First-principles data

At the HSE06 level, Cs5TcO4F2 (space group Amm2) shows a calculated electronic band gap of 2.44 eV.